{"formula": "cubic KSrHgP", "sg": "F-43m", "xc": "r2SCAN", "unit cell volume [Å³]": 454.7, "number of formula units Z": 4, "volume per atom [Å³]": 28.42}
{"formula": "orthorhombic In2Cr6Se5S7", "sg": "Imm2", "xc": "r2SCAN", "unit cell volume [Å³]": 1724, "number of atoms in the cell": 80, "volume per atom [Å³]": 21.55}
{"formula": "trigonal GaInAsSb", "sg": "P3m1", "xc": "r2SCAN", "unit cell volume (12 atoms) [Å³]": 344.7}
{"formula": "PdTa2Te5Se", "sg": "Cm", "xc": "rVV10", "unit cell volume [Å³]": 499.9, "number of atoms in the cell": 18}
{"formula": "orthorhombic zinc silicon nitride", "xc": "MACE-MPA-0 (machine-learned potential)", "unit cell volume [Å³]": 170.1, "number of formula units Z": 4, "volume per atom [Å³]": 10.63}
{"formula": "rhombohedral NaSbSe2", "sg": "R-3m", "xc": "LDA", "unit cell volume (hexagonal axes) [Å³]": 295.8, "number of formula units Z": 3}
{"formula": "orthorhombic TaNbO5", "sg": "Pmc2_1", "xc": "MACE-MPA-0 (machine-learned potential)", "unit cell volume (14 atoms) [Å³]": 246.0}
{"formula": "delafossite ScCuO2", "sg": "R-3m", "xc": "rigid-ion Morse (force field)", "unit cell volume (hexagonal axes, 12 atoms) [Å³]": 152.7}
{"formula": "CuCoF5", "sg": "C2/c", "xc": "r²SCAN+U", "unit cell volume [Å³]": 350.6, "number of atoms in the cell": 28, "volume per atom [Å³]": 12.52}
{"formula": "cubic vanadium pentoxide (V2O5)", "sg": "I2_13", "xc": "r²SCAN+U", "unit cell volume [Å³]": 787.1, "number of atoms in the cell": 28}
{"formula": "trigonal SnC5", "sg": "P3m1", "xc": "optB88-vdW", "unit cell volume [Å³]": 53.12, "number of atoms in the cell": 6}
{"formula": "hexagonal Mg3Y3Au2Ga", "sg": "P-62m", "xc": "MACE-MPA-0 (machine-learned potential)", "unit cell volume (9 atoms) [Å³]": 208.1, "volume per atom [Å³]": 23.12}